Simulation summary

Calculations on TiRhAu2 in P4/nmm with DFT-r2SCAN yield a unit cell volume (Z = 2) of 127.8 Å³ and a volume per atom of 15.97 Å³.

Calculations on Li6NbPS8 in P-42m with DFT-r2SCAN yield a unit cell volume (16 atoms) of 330.9 Å³.

With DFT (LDA), we obtain for lead sulphide in P6_3/mmc a unit-cell volume (4 atoms) of 119.9 Å³.

Calculations on Hf2TaGe2 in P4/mbm with DFT-r2SCAN yield a unit-cell volume of 178.6 Å³ and a number of formula units Z of 2.

Calculations on CsIF2 in P6_3/mmc with DFT (LDA) yield a conventional cell volume of 234.5 Å³ and a number of atoms in the cell of 8.

With revPBE, we obtain for K3NaSn3Se8 in P4/nbm a unit-cell volume (30 atoms) of 1059 Å³.

Calculations on BaCuSeF in P4/nmm with DFT-r2SCAN yield a unit-cell volume (Z = 2) of 163.4 Å³ and a volume per atom of 20.43 Å³.

With PET-MAD-S 1.6 (machine-learned potential), we obtain for SrNiS3 in P6_3/mmc a unit cell volume of 198.8 Å³ and a number of atoms in the cell of 10.

Calculations on D022 tantalum trialuminide with DFT-PBEsol yield a volume of the unit cell of 125.2 Å³, a number of formula units Z of 2 and a volume per atom of 15.65 Å³.

Calculations on Ba2PdAu4Sn3 in P-4m2 with DFT-r2SCAN yield a unit-cell volume of 253.6 Å³, a number of formula units Z of 1 and a volume per atom of 25.36 Å³.

With PET-OMat-S (machine-learned potential), we obtain for TeO3 in R-3c a volume of the conventional unit cell (hexagonal axes, Z = 6) of 291.7 Å³.

With r²SCAN+D3(BJ)-ATM, we obtain for strontium metaniobate in C2/m a cell volume of 262.8 Å³ and a number of formula units Z of 2.